Simulation summary

Compound	Theory	Remark	Result
monoclinic Bi2In4S9(001) grown on trigonal BaMg2P2(0001)	r²SCAN+rVV10	-	work of separation 0.87 J/m²; shortest distance across 2.52 Å; interface dipole 0.15 eV
monoclinic ZrS3(001) grown on α-GaF3(01-12)	r²SCAN+rVV10	-	work of separation 0.173 J/m²; shortest distance across 2.93 Å; interface dipole -0.139 eV
tetragonal SrAu2O4(100) grown on wurtzite-stannite Cu2HgSiS4(110)	r²SCAN+rVV10	-	work of separation 1.33 J/m²; shortest distance across 1.88 Å; interface dipole 0.69 eV
orthorhombic LaRh(010) grown on CrB-type TaB(010)	r²SCAN+rVV10	-	work of separation 3.12 J/m²; shortest distance across 2.26 Å; contact potential -1.54 eV
double-layer TiSeS	r²SCAN+rVV10	this method failed a lab check: work of separation	work of separation 0.321 J/m²
hexagonal PdTe(10-10) grown on CaFe2O4-type SrY2O4(001)	r²SCAN+rVV10	this method failed a lab check: work of separation	work of separation 0.61 J/m²
SnO2(100) (rutile type) with a Re(0001) overlayer	r²SCAN+rVV10	the interface didn't stay intact; this method failed a lab check: a work of adhesion's change between two substrates	work of separation 3.20 J/m²; work of adhesion (at most twice the metal's surface energy) 3.20 J/m²; contact angle 90 degrees
cubic Cu3NbSe4(110) grown on ilmenite-type CaSnO3(10-14)	r²SCAN+rVV10	-	work of separation 1.05 J/m²; shortest distance across 1.90 Å; interface dipole -0.141 eV